Calculated properties

Formula  Space group  Functional  Formation energy [eV/atom]
RhZnGa2  Cmcm  DFT (r2SCAN)  -0.39